Calculated properties

Cu₃MgNi₄O₁₂ [Im3̄, cubic]
functional: r2SCAN+U
volume of the unit cell (40 atoms): 360.4 Å³

Nb3MoS5Se3 [P3m1]
functional: r2SCAN+D3(BJ)
conventional cell volume (Z = 1): 241.6 Å³

ordered Mg₀.₁₂₅Zn₀.₈₇₅O [Pm, monoclinic]
functional: GGA-PBEsol
volume of the unit cell: 189.7 Å³
number of atoms in the cell: 16

Fe₄Ir₄B [P4/mmm, tetragonal]
functional: r2SCAN meta-GGA
cell volume (Z = 1): 114.6 Å³
volume per atom: 12.73 Å³

BaIrO₃ [P6₃mc, hexagonal]
functional: GGA-PBEsol
unit-cell volume (Z = 2): 145.2 Å³
volume per atom: 14.52 Å³

Zn(AsF₆)₂ [P1̄, triclinic]
functional: r2SCAN+rVV10
unit cell volume (15 atoms): 175.7 Å³

Ti₂Sn [P6₃/mmc, hexagonal]
functional: GGA-PBEsol
conventional cell volume: 106.1 Å³
number of formula units Z: 2
volume per atom: 17.68 Å³

Co5NiAl2 [I4/mmm]
functional: HSE06 hybrid DFT
volume of the unit cell (Z = 2): 189.5 Å³

Y₃IrAl₃Si₂ [P6̄2m, hexagonal]
functional: GGA-PBE
volume of the unit cell (Z = 1): 174.9 Å³

KHF₂ [R3̄m, rhombohedral]
functional: r2SCAN meta-GGA
cell volume (hexagonal axes, 12 atoms): 204.2 Å³
volume per atom: 17.01 Å³

SnClF₃ [I4₁/a, tetragonal]
functional: r2SCAN meta-GGA
volume of the conventional unit cell (Z = 16): 1519 Å³
volume per atom: 18.99 Å³

La₃Ag₃Bi₄ [I4̄3d, cubic]
functional: r2SCAN meta-GGA
unit cell volume: 1130 Å³
number of atoms in the cell: 40

IrGe [Pnma, orthorhombic]
functional: HSE06 hybrid DFT
volume of the unit cell: 122.9 Å³
number of formula units Z: 4

Ca₆NiHg₃ [Immm, orthorhombic]
functional: r2SCAN meta-GGA
conventional cell volume (40 atoms): 1151 Å³

Al5HfN6 [C2/m]
functional: PET-OMat-S (machine-learned potential)
cell volume V (24 atoms): 220.0 Å³
volume per atom: 9.167 Å³

NbZr₂TiO₈ [I4̄, tetragonal]
functional: SevenNet-0 (machine-learned potential)
cell volume V (24 atoms): 273.2 Å³
volume per atom: 11.38 Å³